First-principles data

crystal & space group & functional & result \\
\hline
MgLa2TiO6 & P21/c & CHGNet 0.3.0 (machine-learned potential) & unit-cell volume (Z = 2) 250.2 Å³ \\
Ca2MgAg4Zn3 & P-4m2 & PBEsol & unit cell volume 201.7 Å³; number of formula units Z 1; volume per atom 20.17 Å³ \\
ordered NaAl$_{0.75}$Ga$_{0.25}$PH & Cm & r2SCAN & volume of the conventional unit cell 549.7 Å³; number of atoms in the cell 32 \\
YTaSe5S & Pm & r²SCAN+D3(BJ) & volume of the conventional unit cell 186.0 Å³; number of atoms in the cell 8 \\
2H-SnS2 & P-3m1 & r²SCAN+rVV10 & cell volume (3 atoms) 69.09 Å³ \\
Y$_8$Sc$_7$SbO$_{24}$ & P$\bar{1}$ & r²SCAN0 & unit cell volume (40 atoms) 494.8 Å³ \\
Ti$_5$W$_4$O$_{12}$(PO$_4$)$_7$ & P1 & r²SCAN+U & unit-cell volume (Z = 1) 770.0 Å³ \\
1T-PdTe$_2$ & - & PET-OMAD-S (machine-learned potential) & volume of the unit cell 71.25 Å³; number of atoms in the cell 3 \\